| Compound | Theory | Remark | DC dielectric constant |
|---|---|---|---|
| a-Hf0.55La0.25Ta0.2O1.97 | DFT-r2SCAN | a learned potential made the glass | 20.653 |